DFT results

According to the study of a defect (r²SCAN+rVV10, against HSE06's band edges), a lithium interstitial in rhombohedral ordered Sn<sub>0.75</sub>Ge<sub>0.25</sub>Te (No. 160) has an interstitial formation energy at mid-gap (elemental reference) of -0.53 eV.